DFT results

compound; symmetry; method; K0 [GPa]
Cs2MgClI3; Immm; r²SCAN; 16